Simulation summary

Calculations on cubic ScAuZnAl (F-43m) with DFT-HSE06 yield a N(E) within ~0.2 eV of E$_{F}$ of 0.252 states/eV per atom, an average band velocity magnitude at E$_{F}$ of 9.576 10⁵ m/s, a modulus of rigidity (Hill average) of 36.77 GPa, a VRH-averaged elastic modulus E of 98.99 GPa, a c$_{11}$ of 131.4 GPa and a c$_{12}$ of 95.06 GPa.

Calculations on Ti4CN (I-4m2) with DFT-PBEsol yield a N(E) within ~0.2 eV of E$_{F}$ of 0.531 states/eV per atom.

With DFT-PBEsol, we obtain for hexagonal TaWN$_{2}$ (P-6m2) (-2.4% biaxial strain in the (0001) plane) a N(E) within ~0.2 eV of E$_{F}$ of 0.371 states/eV per atom, an average band velocity magnitude at E$_{F}$ of 6.174 10⁵ m/s, an elastic strain energy of 30.40 meV atom⁻¹ and a half-trace of the in-plane stress tensor (compression negative) of -20.41 GPa.

With GFN1-xTB (tight binding), we obtain for trigonal Mo$_{3}$S$_{5}$Te (P3m1) (remark: doubtful: it relaxed to a cell whose proportions differ from the given one's by over 8%) a N(E) within ~0.2 eV of E$_{F}$ of 0.540 states/eV per atom, a modulus of rigidity (Hill average) of 28.53 GPa, a VRH-averaged elastic modulus E of 72.38 GPa, a c$_{11}$ of 101.9 GPa, a c$_{12}$ of 14.54 GPa and a c$_{13}$ of 32.33 GPa.

With N12, we obtain for MnHg3Se4 (P-43m) (+1% biaxial strain in the (111) plane) a N(E) within ~0.2 eV of E$_{F}$ of 0.085 states/eV per atom, a degree of spin polarisation around E$_{F}$ of 58.12 %, a largest on-site spin moment of 4.053 μ_B, a magnetocrystalline anisotropy energy (MAE, easy axis positive) of 0.002 meV atom⁻¹, a K$_{u}$ of 0.012 MJ/m³ and an orbital moment m$_{orb}$ of the most strongly magnetic element of 0.019 μ_B.

Calculations on Ti2Ge (P63/mmc) (on the lattice of Ti2Sn) with r2SCAN+SOC yield a N(E) within ~0.2 eV of E$_{F}$ of 0.584 states/eV per atom, a largest on-site spin moment of 0.321 μ_B and a maximum on-site orbital magnetic moment (absolute value) of 0.005 μ_B.

With DFT-r2SCAN, we obtain for cubic CaNiO$_{3}$ (Pm-3m) (remark: doubtful) a N(E) within ~0.2 eV of E$_{F}$ of 0.597 states/eV per atom, a largest on-site spin moment of 0.601 μ_B and a degree of spin polarisation around E$_{F}$ of -69.97 %.

With DFT-HSE06, we obtain for rhombohedral Y$_{3}$N$_{2}$ (R-3m) (on the lattice of Sc3N2) a N(E) within ~0.2 eV of E$_{F}$ of 0.378 states/eV per atom.